PbTe₃ in P4/mmm was studied in DFT-PBEsol, where its frequency of the lowest Γ-point optical mode (negative values denote imaginary frequencies) equals 32.17 cm-1.

Within HSEsol+SOC, LiCu3TiTe4 in P-43m is found to have a frequency of the lowest Γ-point optical mode (negative values denote imaginary frequencies) of 56.66 cm-1.